Compound; Space group; Functional; Result
trigonal HfZrTiS6; #156; HSE06+D3(BJ); "computed Eg (direct) 1.069 eV; direction-averaged hole mass mh (harmonic mean) 0.552 mₑ"
trigonal YCu2ScO4; #164; r²SCAN; "C11 197 GPa; C12 72.9 GPa; C13 100 GPa; C33 333 GPa; C44 16.5 GPa; C14 -1.4 GPa"